First-principles data

film of CaCd<sub>2</sub>As<sub>2</sub> (0001) on CuAlS<sub>2</sub> (110) by r2SCAN+rVV10 -> work of separation (WoS) 0.67 J/m^2, smallest cross-interface atomic separation 2.47 Å, interface dipole Δ -0.99 eV
NbV2O6 in P1 by r2SCAN+U -> net magnetization 0.00 μ_B/atom
In<sub>2</sub>TeSe in R3m, rhombohedral by r²SCAN -> net magnetization 0.00 μ_B/atom
ScIrZn2 in I4/mmm by r²SCAN -> Sc 3d contribution to N(E<sub>F</sub>) in states per eV per Sc atom 0.35, Ir 5d contribution to N(E<sub>F</sub>) in states per eV per Ir atom 0.32, Zn 3d contribution to N(E<sub>F</sub>) in states per eV per Zn atom 0.006
CuSnF<sub>6</sub> in C2/c, monoclinic by r2SCAN+U -> main component V<sub>zz</sub> of the EFG tensor at Cu 30.7 ×10²¹ V/m², η of the EFG at Cu 0.12, modulus of the copper nuclear quadrupole coupling e²Qq/h 163 MHz, highest-frequency Cu NQR line 81.7 MHz, main component V<sub>zz</sub> of the EFG tensor at Sn 7.41 ×10²¹ V/m², η of the EFG at Sn 0.36
CuScTeO<sub>6</sub> in P4<sub>2</sub>nm, tetragonal by r²SCAN -> main component V<sub>zz</sub> of the EFG tensor at Cu 0.78 ×10²¹ V/m², η of the EFG at Cu 0.38, modulus of the copper nuclear quadrupole coupling e²Qq/h 4.15 MHz, highest-frequency Cu NQR line 2.12 MHz, main component V<sub>zz</sub> of the EFG tensor at Sc 2.14 ×10²¹ V/m², η of the EFG at Sc 0.53
KLaHgSe<sub>3</sub> in Cmcm, orthorhombic by r2SCAN+rVV10 -> main component V<sub>zz</sub> of the EFG tensor at K -0.37 ×10²¹ V/m², η of the EFG at K 0.91, modulus of the potassium nuclear quadrupole coupling e²Qq/h 0.541 MHz, highest-frequency K NQR line 0.305 MHz, main component V<sub>zz</sub> of the EFG tensor at La 5.43 ×10²¹ V/m², η of the EFG at La 0.44
HfZr<sub>5</sub>N<sub>3</sub> in Cmmm, orthorhombic by r²SCAN -> clean-limit coherence length (r2SCAN) 738 nm, clean-limit London penetration depth (r2SCAN) 60 nm, electron–phonon coupling constant times mean square phonon energy in r2SCAN 507 meV², r2SCAN logarithmically averaged phonon energy ħω_log 24.3 meV, pair-breaking current density in the absence of defects 3.7 MA/cm²
TiNb2O6 in C2 by r2SCAN+U -> formation energy per atom -2.99 eV/atom
WMoS<sub>3</sub>Se in P3m1, trigonal, +3.6% strain along the [0001] axis, no transverse cell relaxation by r2SCAN+D3(BJ) -> lowest zone-centre optic mode frequency (negative when imaginary) 21.70 cm⁻¹
ScAgAl in P-62m, hexagonal by r²SCAN -> C<sub>abs</sub>/V of a small sphere in water (400–700 nm) 18 μm²/μm³, C<sub>abs</sub>/V of a small sphere in water (700–1350 nm) 4.6 μm²/μm³
SrCuGaF6 in C2 by r²SCAN -> electron effective mass m* along a direction tilted 18° from the reciprocal axis a* 0.56 m0, electron effective mass along b 0.67 m0, electron effective mass m<sub>e</sub>* at 18° from c 0.72 m0
KCaIBr<sub>2</sub> in Cmcm, orthorhombic by HSE06 -> calculated bandgap energy 4.85 eV
MoFePt2 in I4/mmm by r²SCAN -> Im ε<sub>inter</sub> at ħω = 0.5 eV 54, Im ε<sub>inter</sub> at ħω = 0.75 eV 50, Im ε<sub>inter</sub> at ħω = 1 eV 43, Im ε<sub>inter</sub> at ħω = 1.25 eV 42, Im ε<sub>inter</sub> at ħω = 1.5 eV 41, Im ε<sub>inter</sub> at ħω = 2 eV 32
Ag2Zn3F8 in C2/m, Zn vacancy, site 2a at 0 0 0, in the growth that favours it most by r2SCAN with HSE06 band edges (remark: further charges may be stable) -> formation energy ΔE<sub>f</sub> with the Fermi level at the center of the bandgap -0.55 eV
MgRhIr<sub>2</sub>B in P4/mmm, tetragonal by r²SCAN -> resistivity × MFP, worst axis 12.7 ×10⁻¹⁶ Ω m²
t-ZrO<sub>2</sub>, uniaxially strained by +2% along [001] by r²SCAN -> lowest zone-centre optic mode frequency (negative when imaginary) 88.68 cm⁻¹, average κ<sub>L</sub> at 300 K 4.684 W/(m·K), κ<sub>L</sub> perpendicular to c at 300 K 5.218 W/(m·K), c-axis phonon thermal conductivity κ<sub>ph</sub> at T = 300 K 3.615 W/(m·K), κ<sub>l</sub>,avg (300 K, no isotope scattering) 4.697 W/(m·K) [experiment: unstrained ZrO2 (P42/nmc): thermal conductivity = 2.3 W/(m K) (TZP ceramic); unstrained ZrO2 (tetragonal, P42/nmc): thermal conductivity = 3 W/(m K) (ceramic, yttria-stabilised (Y-TZP)), thermal conductivity = 2.5 W/(m K) (ceramic, 293 K, Y2O3-stabilised (Y-TZP))]
(1 1 1)-oriented K<sub>2</sub>NaFeO<sub>3</sub> surface in Cmme, orthorhombic, top layer K, then O, from the bulk band edges by HSE06 -> conduction band minimum below the vacuum level -0.30 eV
Mg<sub>3</sub>Au<sub>2</sub>Al<sub>7</sub> in R-3m, rhombohedral by r²SCAN -> C11 104 GPa, C12 66.1 GPa, C13 53.1 GPa, C33 181 GPa, C44 30.8 GPa, C14 -1.3 GPa
Pd<sub>3</sub>CuGa in Cmcm, orthorhombic by r²SCAN -> Re(ε) at 633 nm -7.3, optical dielectric constant (imaginary part, 633 nm) 15
Ni<sub>5</sub>Te<sub>2</sub>O<sub>12</sub> in C2, monoclinic by r2SCAN+U -> ΔE<sub>hull</sub> 112 meV per atom, mass density 5.74 g/cc, formation energy with SOC -1.071 eV/atom
(1 0 0)-oriented SnSb<sub>4</sub>Se<sub>8</sub> surface in F-43m, cubic by r2SCAN+rVV10 -> γ<sub>surf</sub> 0.21 J/m^2
PtZn<sub>3</sub> in Pmm2, orthorhombic by PET-OMAD-S (machine-learned potential) -> lowest zone-centre optic mode frequency (negative when imaginary) 97.32 cm⁻¹
CsICl<sub>2</sub> in R-3m, rhombohedral by r2SCAN with spin–orbit coupling -> spin splitting of the valence band 0.00 meV, valence-band linear Rashba/Dresselhaus spin-splitting coefficient 0.00 eV Å, spin splitting Δ<sub>CB</sub> 0.00 meV, conduction band spin splitting parameter α<sub>c</sub> 0.00 eV Å